With HSE06, we obtain for Ga$_{2}$Li$_{2}$Nb$_{2}$O$_{9}$ [P$\bar{3}$c1] a magnetic moment of 0.00 μB/atom.